Calculated properties

Within r2SCAN shifted to the HSE06 gap, Fr2(HF2)F2 (P4/mmm) is found to have a long-wavelength index of refraction of 1.52, a clamped-ion dielectric permittivity ε(∞) of 2.30, an index of refraction at 589 nm of 1.53, a long-wavelength birefringence of 0.173, a birefringence at 589 nm of 0.206 and a V_d of 36.

rubidium cerium neptunium sulfide (Rb4CeNp3S8) (R-3m) was studied in r2SCAN+rVV10 shifted to the HSE06 gap, where its long-wavelength index of refraction equals 2.31, its clamped-ion dielectric permittivity ε(∞) equals 5.36, its index of refraction at 589 nm equals 2.69, its long-wavelength birefringence equals 0.337, its birefringence at 589 nm equals 0.714 and its E_onset (direct absorption, α = 1/μm) equals 1.69 eV.

Within r2SCAN+rVV10 shifted to the HSE06 gap, SrCaS2 (P63/mmc) is found to have a long-wavelength index of refraction of 2.12, a clamped-ion dielectric permittivity ε(∞) of 4.48, an index of refraction at 589 nm of 2.20, a long-wavelength birefringence of 0.037, a birefringence at 589 nm of 0.049 and a V_d of 19.

Within r2SCAN shifted to the HSE06 gap, magnesium cadmium sulfide (Mg4CdS5) (P3m1) is found to have a long-wavelength index of refraction of 2.02, a clamped-ion dielectric permittivity ε(∞) of 4.09, an index of refraction at 589 nm of 2.09, a long-wavelength birefringence of 0.017, a birefringence at 589 nm of 0.018 and a V_d of 20.

potassium palladium antimonide (K2PdSb2) (Cmcm) was studied in r2SCAN+rVV10 shifted to the HSE06 gap, where its long-wavelength index of refraction equals 3.21, its clamped-ion dielectric permittivity ε(∞) equals 10.3, its index of refraction at 589 nm equals 3.95, its long-wavelength birefringence equals 0.395, its birefringence at 589 nm equals 1.495 and its E_onset (direct absorption, α = 1/μm) equals 1.60 eV.

Within r2SCAN shifted to the HSE06 gap, β-Cu2P2O7 is found to have a long-wavelength index of refraction of 1.75, a clamped-ion dielectric permittivity ε(∞) of 3.08, an index of refraction at 589 nm of 1.79, a long-wavelength birefringence of 0.193, a birefringence at 589 nm of 0.222 and a V_d of 31.

rubidium barium molybdenum fluoride (RbBaMoF6) (P-31c) was studied in r2SCAN+U shifted to the HSE06 gap, where its long-wavelength index of refraction equals 1.52, its clamped-ion dielectric permittivity ε(∞) equals 2.30, its index of refraction at 589 nm equals 1.53, its long-wavelength birefringence equals 0.032, its birefringence at 589 nm equals 0.033 and its V_d equals 64.

Within r2SCAN+rVV10 shifted to the HSE06 gap, C18H17BrOTi (P-1) is found to have a long-wavelength index of refraction of 1.87, a clamped-ion dielectric permittivity ε(∞) of 3.51, an index of refraction at 589 nm of 1.94, a long-wavelength birefringence of 0.203, a birefringence at 589 nm of 0.229 and a V_d of 19.

Within r2SCAN+rVV10 shifted to the HSE06 gap, calcium magnesium tin telluride (Ca2MgSn3Te6) (C2/m) is found to have a long-wavelength index of refraction of 3.50, a clamped-ion dielectric permittivity ε(∞) of 12.3, an index of refraction at 589 nm of 4.57, a long-wavelength birefringence of 0.066, a birefringence at 589 nm of 0.337 and an E_onset (direct absorption, α = 1/μm) of 1.57 eV.

Within r2SCAN+U shifted to the HSE06 gap, Cr1 O4 Sb1 (I-4m2) is found to have a long-wavelength index of refraction of 2.00, a clamped-ion dielectric permittivity ε(∞) of 4.00, an index of refraction at 589 nm of 2.06, a long-wavelength birefringence of 0.010, a birefringence at 589 nm of 0.013 and a V_d of 23.

Within r2SCAN+rVV10 shifted to the HSE06 gap, Cl3 O1 Pr2 (C2/m) is found to have a long-wavelength index of refraction of 2.32, a clamped-ion dielectric permittivity ε(∞) of 5.37, an index of refraction at 589 nm of 2.50, a long-wavelength birefringence of 0.134, a birefringence at 589 nm of 1.054 and an E_onset (direct absorption, α = 1/μm) of 1.68 eV.

Within r2SCAN+rVV10 shifted to the HSE06 gap, C18 F10 S2 (P-1) is found to have a long-wavelength index of refraction of 1.97, a clamped-ion dielectric permittivity ε(∞) of 3.90, an index of refraction at 589 nm of 2.11, a long-wavelength birefringence of 0.802, a birefringence at 589 nm of 0.997 and a V_d of 8.0.

Within r2SCAN+rVV10 shifted to the HSE06 gap, C6H6CuIN2O (P21/c) is found to have a long-wavelength index of refraction of 1.88, a clamped-ion dielectric permittivity ε(∞) of 3.54, an index of refraction at 589 nm of 1.96, a long-wavelength birefringence of 0.198, a birefringence at 589 nm of 0.240 and an E_onset (direct absorption, α = 1/μm) of 2.86 eV.

Within r2SCAN+rVV10 shifted to the HSE06 gap, pentaerythritol (C5H12O4) is found to have a long-wavelength index of refraction of 1.57, a clamped-ion dielectric permittivity ε(∞) of 2.48, an index of refraction at 589 nm of 1.58, a long-wavelength birefringence of 0.026, a birefringence at 589 nm of 0.025 and a V_d of 80.

Co3 F4 O2 (P21) was studied in r2SCAN+U shifted to the HSE06 gap, where its long-wavelength index of refraction equals 2.12 and its clamped-ion dielectric permittivity ε(∞) equals 4.49.

Bi1 I1 S1 (P21/m) was studied in r2SCAN shifted to the HSE06 gap + SOC, where its long-wavelength index of refraction equals 3.00, its clamped-ion dielectric permittivity ε(∞) equals 9.01, its index of refraction at 589 nm equals 3.55, its long-wavelength birefringence equals 0.382, its birefringence at 589 nm equals 0.659 and its E_onset (direct absorption, α = 1/μm) equals 1.56 eV.